compound & symmetry & system & method & theoretical E$_g$ [eV] \\
\hline
LuNb0.5Ta0.5O4 & C2/c & random alloy & DFT-HSE06 & 5.3 \\
Cs2AgTaS4 & Fddd & - & DFT-HSE06 & 3.5 \\
PbH$_3$Br & Cmc2$_1$, orthorhombic & - & HSEsol & 4.1 \\
Na$_3$Np$_2$PuSe$_6$ & C2/m, monoclinic & - & DFT-HSE06 & 1.5 \\